First-principles data

When CeFe(PO4)2 (P-3, no. 147) is calculated with r2SCAN+U, the P 3p PDOS per atom integrated over occupied states is 1.0, the occupied P 3p band center relative to the valence band maximum is -6.56 eV, the O 2p PDOS per atom integrated over occupied states is 5.0 and the occupied O 2p band center relative to the valence band maximum is -4.33 eV.

We ran r2SCAN on Y2Ta4Al3N3 (C2/c, no. 15) and found that its shortest Ta–N distance is 2.13 Å, its shortest Y–N distance is 2.44 Å and its shortest Al–Al distance is 2.77 Å.

When BiMnPa2O8 (I-4) is calculated with r2SCAN shifted to the HSE06 gap, the static index of refraction (electronic only) is 2.38, the optical permittivity ε_opt is 5.64, the refractive index at 589 nm is 2.57, the zero-frequency electronic birefringence Δn(0) is 0.086, the optical birefringence at 589 nm is 0.142 and the direct-transition absorption onset at α = 1 × 10⁴ cm⁻¹ is 1.99 eV.

When LaNi3ZnAl (P2/m) is calculated with r2SCAN, the density of states at the Fermi level is 0.66 per eV per atom.

When Sc2Te3 (scandium(III) telluride) (R-3c, no. 167) is calculated with PET-OMAD-S (machine-learned potential), the modulus of rigidity (Hill average) is 24.19 GPa, the Hill-averaged Young's modulus is 61.72 GPa, the elastic stiffness constant C11 is 69.71 GPa, the elastic stiffness constant C12 is 25.88 GPa, the elastic stiffness constant C13 is 36.27 GPa and the elastic stiffness constant C33 is 80.80 GPa.

We ran r2SCAN on Mg6InSn2 (Immm, no. 71) and found that its interband part of Im ε(ω) at a photon energy of 3 eV is 7.5 and its interband part of Im ε(ω) at a photon energy of 5 eV is 1.4.

When Zr6Co23 (Fm-3m) is calculated with r2SCAN, the shortest Co–Co distance is 2.35 Å and the shortest Zr–Co distance is 2.75 Å.

When Sr2Co(BO3)2 (20-1) (C2/m, no. 12) (outermost layer O, subsurface B) is calculated with r2SCAN+U, the magnetic moment within the atomic spheres of the uppermost Co atoms is 2.58 μ_B.

We ran r2SCAN on Sc2PdPt3Zn3 (Cm) and found that its formation energy per atom is -0.88 eV atom⁻¹.

We ran PET-OMAD-S (machine-learned potential) on SiSe2 (silicon diselenide) (I-42d, no. 122) (3 GPa) and found that its lowest ω_opt(Γ) (< 0 if imaginary) is 77.22 cm^-1, its directionally averaged lattice thermal conductivity κ_L at 300 K is 4.564 W m-1 K-1, its κ_ph(300 K) perpendicular to the c axis is 3.863 W m-1 K-1, its c-axis lattice thermal conductivity at 300 K is 5.966 W m-1 K-1 and its mean κ_lat of the monoisotopic crystal at T = 300 K is 4.762 W m-1 K-1.

When ScZrPTe (R3m, no. 160) is calculated with r2SCAN, the volume-normalised absorption cross-section of a small spherical particle in water over 400–700 nm is 15 μm²/μm³ and the volume-normalised absorption cross-section of a small spherical particle in water over 700–1350 nm is 7.2 μm²/μm³.

We ran r2SCAN on Sr2Pt4AgAs3 (P-4m2, no. 115) and found that its strontium electric field gradient (V_zz) is 0.46 ×10²¹ V/m², its asymmetry parameter η of the Sr EFG tensor is 0.84, its magnitude of C_Q(Sr) is 3.36 MHz, its frequency of the uppermost Sr NQR line is 0.527 MHz, its silver electric field gradient (V_zz) is 3.50 ×10²¹ V/m² and its asymmetry parameter η of the Ag EFG tensor is 0.00.

When tin diselenide monolayer/gold(110) is calculated with r2SCAN+rVV10, the W_ad (unrelaxed) is 0.989 J/m², the vertical separation d_z at the interface is 2.28 Å, the work function Φ of the contact is 5.05 eV and the sheet-induced vacuum level shift is 0.0108 eV.

We ran r2SCAN+U+rVV10 on KVCl3 (P63/mmc) and found that its distance to the convex hull is 11 meV atom⁻¹ and its crystal density is 2.68 g/cm³.

When SrPbTi2O6 (Pmm2, no. 25) (constrained to the CaPbTi2O6 lattice) is calculated with PBEsol, the calculated direct band gap is 2.701 eV.

We ran r2SCAN on MgFeAs (P4/nmm, no. 129) and found that its Neel temperature is 993 K, its mean-field critical temperature is 2000 K, its Curie-Weiss temperature θ_CW is 1910 K, its magnon bandwidth is 524 meV, its speed of the fastest magnons is 13 km s⁻¹ and its lowest magnon velocity is 7.2 km s⁻¹.

We ran r2SCAN shifted to the HSE06 gap on Na3Dy2(BO3)3 (Amm2, no. 38) (remark: 4f levels left out) and found that its direct-transition absorption onset at α = 1 × 10⁴ cm⁻¹ is 6.31 eV, its calculated absorption edge offset above E_g is 0.68 eV, its direct-transition absorption onset at α = 10 × 10⁴ cm⁻¹ is 7.44 eV, its absorption coefficient at 589 nm from direct transitions is 0.00 per μm and its ideal solar conversion efficiency of a 0.5 micron thick PV cell without phonon-assisted absorption is 0.0 %.

When Rh5Zn (P4/mmm, no. 123) is calculated with r2SCAN, the density of states at the Fermi level is 1.27 per eV per atom.

We ran r2SCAN+rVV10 with HSE06 band edges on O on Bi's site in Sr2ZnBiP (P21/m) and found that its number of unpaired electrons in the +1 charge state is 0.00, its number of unpaired electrons in the -1 charge state is 0.00 and its number of unpaired electrons in the -2 charge state is 1.

When La5RuGe2 (Pbam, no. 55) is calculated with r2SCAN, the worst-axis ρ_0λ is 33.0 ×10⁻¹⁶ Ω m².

We ran r2SCAN+U on Ba2YCr3O7 (Pmmm) and found that its elastic constant C44 is 79.7 GPa, its elastic constant C55 is 58.3 GPa and its elastic constant C66 is 106 GPa.

We ran r2SCAN on Mg5ZnN4 (Pmmn, no. 59) (T = 300 K) and found that its frequency at which the normalised accumulated lattice thermal conductivity for 100 nm crystallites reaches 50% is 102 cm^-1 and its frequency at which the normalised accumulated lattice thermal conductivity for 100 nm crystallites reaches 90% is 352 cm^-1.

When cadmium substituting for aluminum (Cd_Al) (site 1 of 3) in PtCuAl6 (Pmmm, no. 47) (1 in every 24 substituted) is calculated with LDA (remark: doubtful: it includes the strain energy of another functional's geometry), the substitution energy is 0.64 eV.

We ran r2SCAN on BaCu2Al (P63/mmc) and found that its formation energy per atom is -0.22 eV atom⁻¹.

When KBaRuF6 (I-4) is calculated with r2SCAN (remark: the magnetic order is undecided), the site magnetic moment (max.) is 0.62 μ_B, the magnetic polarization J is 0.00 T and the E(lowest non-FM order) − E(FM) is -1 meV per magnetic atom.

When MnCo5 (P-62m, no. 189) is calculated with r2SCAN, the intensity reflection coefficient at 450 nm is 62 %, the intensity reflection coefficient at 550 nm is 66 %, the intensity reflection coefficient at 633 nm is 66 % and the intensity reflection coefficient at 650 nm is 65 %.

When CH3KN2O (Pbca, no. 61) is calculated with r2SCAN+rVV10, the root-mean-square displacement of K along one axis at 0 K is 0.065 Å, the root-mean-square displacement of C along one axis at 0 K is 0.060 Å, the root-mean-square displacement of O along one axis at 0 K is 0.072 Å, the root-mean-square displacement of N along one axis at 0 K is 0.074 Å and the root-mean-square displacement of H along one axis at 0 K is 0.136 Å.

We ran r2SCAN+D3(BJ) on ScHOSe (Cmc21, no. 36) (remark: doubtful) and found that its CBM effective mass is 1.82 m_0.

In experiments on HfP (P63/mmc), the density is 9.742 g/cm³ (X-ray). When TiP-type HfP (P63/mmc) is calculated with r2SCAN, the crystal density is 9.68 g/cm³, the decomposition energy (negative if stable) is -151 meV atom⁻¹, the cohesive energy is 6.31 eV atom⁻¹ and the density of states at the Fermi energy is 0.27 per eV per atom.

We ran r2SCAN+rVV10 on CeAuBr6 (C2/m, no. 12) and found that its distance to the convex hull is 90 meV atom⁻¹, its cohesive energy is 3.22 eV atom⁻¹, its crystal density is 5.16 g/cm³ and its ΔH_f (incl. SOC) is -1.087 eV atom⁻¹.

When γ-TaNO is calculated with r2SCAN+D3(BJ), the lowest ω_opt(Γ) (< 0 if imaginary) is 72.41 cm^-1, the mean electronic dielectric constant ε_∞ is 6.709 and the static refractive index n(0) averaged over directions is 2.590.

When half-Heusler TmNiBi (T = 300 K) is calculated with r2SCAN, the frequency at which the normalised accumulated lattice thermal conductivity for 100 nm crystallites reaches 50% is 76 cm^-1 and the frequency at which the normalised accumulated lattice thermal conductivity for 100 nm crystallites reaches 90% is 121 cm^-1.